DFT-LDA predicts that CoIrSb2O8 in P-1 (-1.5% biaxial strain parallel to (010)) has a near-Fermi-level density of states (DOS, window half-width ≈ 0.4 eV) of 0.472 states/eV per atom.
AM05+U gives Sc2ZrO in P63/mmc a near-Fermi-level density of states (DOS, window half-width ≈ 0.4 eV) of 0.940 states/eV per atom.
DFT-LDA predicts that a Ta dopant on a Nb site (TaNb) in Ti2NbAl3 in P-3m1 (1/6 substitution) has a near-Fermi-level density of states (DOS, window half-width ≈ 0.4 eV) of 0.706 states/eV per atom.
DFT-LDA predicts that Zn substituting for Co in CsCl-type CoSi in Pm-3m (1 in 16) has a near-Fermi-level density of states (DOS, window half-width ≈ 0.4 eV) of 0.795 states/eV per atom, a total spin magnetic moment of the cell of 0.001 μ_B, a largest local magnetic moment (spin contribution) of 0.000 μ_B and a spin polarization P close to the Fermi level of -5.33 %.
r2SCAN+D3(BJ) gives the neutral Te self-interstitial (Te_i) in TiMo3S6Te2 in P1 (supercell size: 24 atoms) (remark: doubtful: the cells may differ in a second way, such as a distortion that only some of them made, so their differences needn't come from the stated change) a near-Fermi-level density of states (DOS, window half-width ≈ 0.4 eV) of 0.336 states/eV per atom.
r2SCAN+rVV10 predicts that As substituting for N (site 1 of 2) in β-Cr2N in P-31m (16.7% As) has a near-Fermi-level density of states (DOS, window half-width ≈ 0.4 eV) of 0.905 states/eV per atom.
rev-vdW-DF2 predicts that Mo3VSe3Te5 in P3m1 (at p = 6 GPa) has a near-Fermi-level density of states (DOS, window half-width ≈ 0.4 eV) of 0.238 states/eV per atom, a spin polarization P close to the Fermi level of -15.30 % and a largest local magnetic moment (spin contribution) of 0.736 μ_B.
GFN1-xTB (tight binding) predicts that Nb2Se3 in P21/m has a near-Fermi-level density of states (DOS, window half-width ≈ 0.4 eV) of 1.059 states/eV per atom.
r2SCAN meta-GGA gives Zr3TiSb2As2 in P-3m1 (P3m1 ordering, 5% unlike pairs) (remark: doubtful: a label or description may not fit the structure that was computed) a near-Fermi-level density of states (DOS, window half-width ≈ 0.4 eV) of 0.371 states/eV per atom and an energy relative to the P3m1 ordering with 20% unlike pairs of 2.386 meV per atom.
DFT-LDA gives the neutral Fe self-interstitial (Fe_i) in La2Fe2GeSi in P4mm (supercell size: 24 atoms) a near-Fermi-level density of states (DOS, window half-width ≈ 0.4 eV) of 0.920 states/eV per atom.
HSE06 hybrid DFT gives a neutral Yb vacancy in YbZn2As2 in P-3m1 (30-atom cell) (remark: doubtful) a near-Fermi-level density of states (DOS, window half-width ≈ 0.4 eV) of 0.356 states/eV per atom.
HSE06 hybrid DFT predicts that Ta10ZrV in C2/m has a near-Fermi-level density of states (DOS, window half-width ≈ 0.4 eV) of 1.165 states/eV per atom.